r2SCAN+rVV10 gives Nb4H3S8 (space group P-6m2) an energy above hull (E_hull) of 6 meV atom⁻¹, a cohesive energy Ec of 4.96 eV/atom and a mass per unit volume of 4.33 g/cm3.
r2SCAN+U predicts that CuMnIrO6 (space group C2/c) has an energy above hull (E_hull) of 79 meV atom⁻¹, a mass per unit volume of 7.41 g/cm3 and an energy of formation including the spin-orbit interaction of -1.111 eV/atom.
r2SCAN+rVV10 gives CsCeCuI6 (space group C2) an energy above hull (E_hull) of 76 meV atom⁻¹, a cohesive energy Ec of 3.14 eV/atom, a mass per unit volume of 4.47 g/cm3 and an energy of formation including the spin-orbit interaction of -1.134 eV/atom.
r2SCAN gives Li2PrIrH8 (space group P-3m1) (remark: 4f levels left out) an energy above hull (E_hull) of 14 meV atom⁻¹, a mass per unit volume of 5.37 g/cm3 and an energy of formation including the spin-orbit interaction of -0.544 eV/atom.
r2SCAN+rVV10 gives (C6H8N2)(C6Br2F4) (space group P-1) an energy above hull (E_hull) of 345 meV atom⁻¹, a cohesive energy Ec of 4.82 eV/atom and a mass per unit volume of 2.14 g/cm3.
r2SCAN predicts that K2Na3OsO6 (space group C2/m) has an energy above hull (E_hull) of 47 meV atom⁻¹, a cohesive energy Ec of 4.05 eV/atom, a mass per unit volume of 4.20 g/cm3 and an energy of formation including the spin-orbit interaction of -1.546 eV/atom.
r2SCAN predicts that CsIr(SO4)2 (space group C2/m) has an energy above hull (E_hull) of 0.0 meV atom⁻¹, a cohesive energy Ec of 4.46 eV/atom, a mass per unit volume of 4.73 g/cm3 and an energy of formation including the spin-orbit interaction of -1.431 eV/atom.
r2SCAN+U gives Sr2La2CuMnO8 (space group C2/m) an energy above hull (E_hull) of 7 meV atom⁻¹ and a mass per unit volume of 6.26 g/cm3.
r2SCAN predicts that La3NiInS7 (space group P63) has an energy above hull (E_hull) of 8 meV atom⁻¹, a cohesive energy Ec of 5.11 eV/atom and a mass per unit volume of 4.78 g/cm3.
r2SCAN+rVV10 gives C5H14AsF3O2P2 (space group P-1) an energy above hull (E_hull) of 34 meV atom⁻¹, a cohesive energy Ec of 4.07 eV/atom and a mass per unit volume of 1.96 g/cm3.
r2SCAN gives Ag2CoTi2S6 (space group C2/m) an energy above hull (E_hull) of 70 meV atom⁻¹, a cohesive energy Ec of 4.31 eV/atom and a mass per unit volume of 4.25 g/cm3.
r2SCAN predicts that NaCoNbSe3 (space group P21/m) has an energy above hull (E_hull) of 17 meV atom⁻¹, a cohesive energy Ec of 4.20 eV/atom and a mass per unit volume of 5.45 g/cm3.